Computed values

r2SCAN+rVV10 predicts that ZnBe4Se5 (C2, #5) has a total magnetic moment of 0.00 μB/formula unit. hybrid DFT (HSE06) predicts that W2Co6AlCu3 (I4mm, #107) (remark: doubtful: the cell isn't fully relaxed; another spin order may be lower) has a net moment per formula unit of 10.55 μB.